Computed values

Within DFT (r2SCAN), CuRuO3 in Im-3 is found to have a net spin moment of 0.3 μB/atom.
Within PBEsol + SOC, CaTaIr2Al in I-4m2 is found to have an ω_p (E ∥ a) of 3.1 eV and a ħω_p,c of 3.7 eV.
ThAgAsO in No. 139 was studied in DFT (r2SCAN), where its V/N equals 19 Å^3/atom.
Ti2Rh3Ge in No. 65 was studied in DFT (r2SCAN), where its reflectivity for light of wavelength 450 nm equals 55 %, its reflectivity for light of wavelength 550 nm equals 51 %, its reflectivity for light of wavelength 633 nm equals 51 % and its reflectivity for light of wavelength 650 nm equals 51 %.
KNa4GaO4 in No. 61 was studied in hybrid DFT (HSE06), where its calculated E_g^dir equals 4.14 eV and its calculated band-gap energy (incl. SOC) equals 4.14 eV.
Within DFT (r2SCAN), OsPS in No. 14 is found to have an osmium phonon band centre of 178 1/cm, a phosphorus phonon band centre of 365 1/cm and a sulfur phonon band centre of 375 1/cm.
C9H19Br2N3O5Pt in P-1 was studied in r²SCAN+rVV10, where its V/N equals 10 Å^3/atom.
The Nb(Zr)–F(i) complex in monoclinic zirconium oxide was studied in hybrid DFT (HSE06) (remark: Nb_Zr–F_i(+2) can rearrange into a lower defect; Nb_Zr–F_i(+2) is lower with its parts further apart; Nb_Zr–F_i can rearrange into a lower defect; the host may rearrange around Nb_Zr–F_i(+2)), where its (2+/+) thermodynamic transition level above the valence band edge equals 0.38 eV and its (2+/+) thermodynamic transition level below the conduction band edge equals 4.83 eV.
K2CrTe3O12 in C2/m was studied in r²SCAN shifted to the HSE06 gap, where its calculated absorption onset relative to the band gap equals 0.20 eV, its direct absorption onset at α = 10 μm⁻¹ equals 2.74 eV, its coefficient of direct absorption for 589 nm light equals 0.00 per μm and its ideal solar cell efficiency for a 0.5 μm thick absorber with direct absorption only equals 7.9 %.
C11H13NO3 in No. 2 was studied in r²SCAN+rVV10, where its nearest-neighbour bond length d(H–N) equals 1.02 Å, its nearest-neighbour bond length d(C–H) equals 1.08 Å, its nearest-neighbour bond length d(C–O) equals 1.22 Å and its C–C nearest-neighbor distance equals 1.38 Å.
rhodonite (manganese(II) metasilicate) was studied in r²SCAN+U, where its net spin moment equals 0.2 μB/atom.
Sc2Al in No. 194 was studied in r²SCAN+D3, where its formation enthalpy equals -0.4 eV atom⁻¹.
MoSi2-type Au2Al ((001)-plane biaxial strain: -0.5%) was studied in EAM (force field), where its lowest optical phonon frequency at Γ (imaginary shown as negative) equals 95.78 1/cm.
Ti3SnO8 in No. 3 was studied in DFT (r2SCAN) (remark: signs depend on the cell's orientation), where its second-harmonic generation coefficient d22 equals -6.95 pm/V, its second-harmonic generation coefficient d14 equals -2.90 pm/V, its second-harmonic generation coefficient d16 equals -1.80 pm/V and its second-harmonic generation coefficient d23 equals -1.75 pm/V.
SrCrTeO6 in P-31c was studied in DFT (r2SCAN), where its elastic modulus c11 equals 233 GPa, its elastic modulus c12 equals 115 GPa, its elastic modulus c13 equals 54.8 GPa, its elastic modulus c33 equals 117 GPa, its elastic modulus c44 equals 41.2 GPa and its elastic modulus c15 equals 19.9 GPa.
Li7PaO6 in No. 1 was studied in DFT (r2SCAN), where its electron effective mass m_n* (density of states) equals 30 m₀, its effective density of states in the conduction band at 300 K equals 4e+21 cm⁻³, its energy difference between the first and second conduction bands equals 0.45 eV, its m_h equals 2.5 m₀, its m_h* (DOS) equals 3.6 m₀ and its effective DOS N_v (T = 300 K) equals 1.7e+20 cm⁻³.
A V(Si) center in silver metasilicate (Ag2SiO3) in No. 19 was studied in r²SCAN with HSE06 band edges, where its unpaired-spin count for q = +1 equals 1, its unpaired-spin count for q = 0 equals 4, its unpaired-spin count for q = -2 equals 2 and its unpaired-spin count for q = -3 equals 1.
CaNiRuGe2 in No. 119 was studied in MACE-MPA-0 (machine-learned potential), where its C44 equals 46.37 GPa, its polycrystalline Poisson's ratio ν (Hill average) equals 0.297, its longitudinal sound velocity v_l (polycrystalline) equals 4.740 km s⁻¹, its aggregate shear-wave velocity V_S equals 2.547 km s⁻¹ and its Θ_D (elastic) equals 325.7 K.
Sr3Au2Sn in No. 123 was studied in DFT (r2SCAN), where its bare plasma frequency ω_pl equals 5.02 eV, its r.m.s. Fermi speed equals 7.38 ×10⁵ m/s, its λ × ρ_0 equals 15.3 ×10⁻¹⁶ Ω m², its minimum plasma frequency equals 3.76 eV, its ω_p,max equals 5.54 eV and its figure of merit ρλ along the optimal transport axis equals 12.3 ×10⁻¹⁶ Ω m².
Within DFT (r2SCAN), a random alloy of CuAl0.5Ga0.5S2 in I-42d is found to have an average Al–S bond length of 2.27 Å and an average Ga–S bond length of 2.29 Å.
Cs2ZrF6 in P-3m1 was studied in DFT (r2SCAN), where its convex hull distance ΔE_hull equals 0.0 meV atom⁻¹, its atomisation energy per atom equals 5.06 eV atom⁻¹ and its calculated density equals 4.43 g cm⁻³.
TiTaNbN3 in P3m1 was studied in DFT (r2SCAN), where its V/N equals 10 Å^3/atom.
The (010) face of Cu2V6O15 in No. 2 was studied in RPBE (remark: relaxed again to a volume 23% larger than its try's), where its hydrogen adsorption energy calculated with the RPBE functional equals -0.24 eV, its sulfur adsorption energy calculated with the RPBE functional equals 0.41 eV and its ΔE_H* − ΔE_S* (RPBE) equals -0.64 eV.
Within DFT (r2SCAN), YZr2B6 in No. 191 is found to have a calculated E_gap of 0.0 eV.